crystal, symmetry, functional, result, lab value
CrF3, "Pm-3m, No. 221", r2SCAN+U, AFM ordering temperature (TN) 163 K; magnetic transition temperature (MFA) 227 K; paramagnetic Curie–Weiss temperature -237 K; energy width of the spin-wave spectrum 39 meV; maximum spin-wave velocity 13 km s⁻¹, "CrF3 (VF3 type, R-3c): Néel temperature 69.8 K (canted antiferromagnet); CrF3 (rhombohedral, R-3c): Curie-Weiss temperature -125 K"
NaAg2CuTe2, "R3m, No. 160", r2SCAN, atomic volume 24.3 Å3/atom, -
CoIr4Ga5, "P4/mmm, No. 123", r2SCAN, "volume dependence of the magnetic moment, ∂ln m/∂ln V 1.89; bulk modulus of elasticity 229 GPa", -
Hf2Pd, I4/mmm, r2SCAN, shear modulus 58 GPa; Young modulus 153 GPa, -